| Compound | Symmetry | Theory | Remark | Result |
|---|---|---|---|---|
| chalcopyrite BeSnP2 | - | ensemble Monte Carlo (on r2SCAN's valleys corrected by HSE06) | - | drop in electron drift velocity from its peak to its value at twice the peak field 9 %; peak electron drift velocity 1.167 10⁷ cm/s; applied field needed to bring electrons to 90% of their highest drift velocity 42 kV/cm; electron mobility parallel to the electric field (Monte Carlo) 510 cm²/(V s); mean electron energy ⟨E⟩ (F = 100 kV/cm) 0.189 eV; mean electron velocity over the first 50 nm of travel (E = 100 kV/cm) 1.34 10⁷ cm/s |
| Ag2HgGeSeS3 | Cm | ensemble Monte Carlo (on r2SCAN's valleys corrected by HSE06) | with imaginary phonons left out | drop in electron drift velocity from its peak to its value at twice the peak field 26 %; peak electron drift velocity 1.61 10⁷ cm/s; applied field needed to bring electrons to 90% of their highest drift velocity 20 kV/cm; electron mobility parallel to the electric field (Monte Carlo) 800 cm²/(V s); threshold field Eth for peak electron velocity 27 kV/cm; mean electron energy ⟨E⟩ (F = 100 kV/cm) 0.778 eV |